Calculated properties

Compound & Space group & System & Theory & Result \\
\hline
orthorhombic PtWHf2 & Cmmm & - & GGA-PBEsol & average DOS within approximately ±0.4 eV of the Fermi level 0.648 states/eV per atom; Voigt–Reuss–Hill shear modulus 70.65 GPa; Young's modulus E in the Hill approximation 189.1 GPa; Poisson's ratio (Hill) 0.339; polycrystalline longitudinal elastic wave velocity vl 4.099 km s⁻¹; S-wave velocity of the polycrystalline material 2.025 km s⁻¹ \\
Ti4Cu3Ni3 & Cmme & 2 + 2 superlattice & r²SCAN & average DOS within approximately ±0.4 eV of the Fermi level 0.750 states/eV per atom \\
orthorhombic Rh5La2B4 & Fmmm & - & r2SCAN+rVV10 & average DOS within approximately ±0.4 eV of the Fermi level 0.320 states/eV per atom \\
Sc2Co3In & P63/mmc & - & r²SCAN & average DOS within approximately ±0.4 eV of the Fermi level 0.629 states/eV per atom; spin polarisation of the electronic states near the Fermi level -21.48 %; highest spin moment of any atom 1.776 Bohr magnetons \\
tetragonal ordered Hf2.5Ti0.5Si2 & P4/m & - & DFT-LDA & average DOS within approximately ±0.4 eV of the Fermi level 0.737 states/eV per atom \\
Sc2Pt3CuSi4 & P-4m2 & neutral Pt vacancy (12-fold site), 40-atom cell & rev-vdW-DF2 & average DOS within approximately ±0.4 eV of the Fermi level 0.442 states/eV per atom \\
AlB2-type ScB2 & P6/mmm & substitutional Sr impurity at the Sc site, sublattice concentration 1/8 & GGA-PBEsol & average DOS within approximately ±0.4 eV of the Fermi level 0.314 states/eV per atom \\
cubic Ir3Hf & Pm-3m & - & AM05 & average DOS within approximately ±0.4 eV of the Fermi level 0.747 states/eV per atom \\
orthorhombic W3NbS6Se2 & Amm2 & - & r2SCAN+D3(BJ) & average DOS within approximately ±0.4 eV of the Fermi level 0.209 states/eV per atom \\
Nb4Ni4SiGe3 & I4mm & +1.5% uniaxial strain along [110] & MN15-L & average DOS within approximately ±0.4 eV of the Fermi level 0.705 states/eV per atom \\
tetragonal NbZrSi2As2 & P4mm & - & r2SCAN+SOC & average DOS within approximately ±0.4 eV of the Fermi level 0.264 states/eV per atom \\
Mg3CdRh4Ge2 & Cm & - & r²SCAN & average DOS within approximately ±0.4 eV of the Fermi level 0.405 states/eV per atom; highest Γ-point phonon frequency of the simulation cell 322.6 cm-1 \\